## 4H-tin disulfide
DFT-LDA results
unit cell volume: 129.7 Å³
number of formula units Z: 2
volume per atom: 21.62 Å³

## InGaSb$_2$ (Pmc2$_1$, no. 26)
DFT-LDA results
unit cell volume: 245.1 Å³
number of atoms in the cell: 8
volume per atom: 30.63 Å³

## In$_4$AlP$_4$Bi (Imm2, no. 44)
HSE12s results
unit cell volume: 530.4 Å³
number of atoms in the cell: 20
volume per atom: 26.52 Å³

## MoW$_3$O$_8$ (Pm-3m, no. 221)
HISS results
unit cell volume: 117.7 Å³
number of formula units Z: 1

## Ti$_2$SnP (P6$_3$/mmc, no. 194)
PET-OMat-S (machine-learned potential) results
unit cell volume (8 atoms): 145.0 Å³

## Pb$_5$HgO$_6$ (C2/m, no. 12)
r²SCAN results
unit cell volume (Z = 2): 425.7 Å³
volume per atom: 17.74 Å³

## GeH$_3$BCl$_5$NSi (P2$_1$/m, no. 11)
MACE-MPA-0+D3(BJ) (machine-learned potential) results
unit cell volume: 467.5 Å³
number of formula units Z: 2

## Lu$_3$Ru$_2$Zn$_4$ (C2/m, no. 12)
SG4 results
unit cell volume (Z = 2): 318.0 Å³

## Bi$_2$Sb$_4$SeTe$_8$ (Cm, no. 8)
HSE06+D3 results
unit cell volume (Z = 2): 975.3 Å³
volume per atom: 32.51 Å³

## Zr$_2$C (dizirconium carbide) (P4$_2$/mnm, no. 136)
SCAN results
unit cell volume (Z = 2): 102.8 Å³

## ZrAg$_2$In (P4mm, no. 99)
r²SCAN results
unit cell volume (Z = 1): 78.63 Å³

## Ti$_{47}$NiBeGe$_{47}$ (Pm, no. 6)
r²SCAN results
unit cell volume: 1522 Å³
number of atoms in the cell: 96

## RuPdCo (P3m1, no. 156)
GGA-PBEsol results
unit cell volume (6 atoms): 77.72 Å³

## Zn$_4$Te$_2$SSe (Cm, no. 8)
r²SCAN results
unit cell volume: 396.2 Å³
number of formula units Z: 2

## CdSe (Fm-3m)
GGA-PBE results
unit cell volume: 187.9 Å³
number of formula units Z: 4

## KCaBrCl4 (Pna21)
HSEsol results
unit cell volume: 896.3 Å³
number of formula units Z: 4

## LuScAs$_2$O$_8$ (I-4, no. 82)
r²SCAN results
unit cell volume: 258.4 Å³
number of formula units Z: 2

## Si$_5$Ge$_3$ (P-43m, no. 215)
GGA-PBE results
unit cell volume: 172.4 Å³
number of atoms in the cell: 8

## Cd$_3$In (Pm-3m, no. 221)
SevenNet-0 (machine-learned potential) results
unit cell volume: 97.73 Å³
number of atoms in the cell: 4
volume per atom: 24.43 Å³

## SrCd$_2$Bi$_2$ (P-3m1, no. 164)
GGA-PBEsol results
unit cell volume: 158.0 Å³
number of atoms in the cell: 5

## LaAgMg$_3$In$_2$ (P-4m2, no. 115)
HSE results
unit cell volume: 176.5 Å³
number of formula units Z: 1

## Ca$_2$(H$_2$PO$_4$)(PO$_4$) (C2, no. 5)
r²SCAN results
unit cell volume: 299.9 Å³
number of atoms in the cell: 28
volume per atom: 10.71 Å³

## PbSiGe$_2$ (Pmn2$_1$, no. 31)
PET-OMAD-S (machine-learned potential) results
unit cell volume: 206.5 Å³
number of atoms in the cell: 8
volume per atom: 25.81 Å³

## FeCoAl (P3m1)
PET-OMat-S (machine-learned potential) results
unit cell volume (6 atoms): 69.09 Å³
volume per atom: 11.52 Å³